Calculated properties

Crystal & Symmetry & Case & Method & Result \\
\hline
MgCd3Te4 & P-43m & - & r2SCAN+rVV10 & volume 34.3 Å³/atom \\
Si6C5Ge & Pm & neutral C vacancy (site 3 of 5), 24-atom cell & r2SCAN-L & electronic density of states near the Fermi level (within about 0.4 eV) 0.113 states/eV per atom \\
CdRhDy4 & F-43m & - & r2SCAN & number of electrons outside the atoms per formula unit 0.05 \\
MnScLi2Se4 & P2/m & - & r2SCAN+rVV10 & net spin moment 0.50 μB/atom \\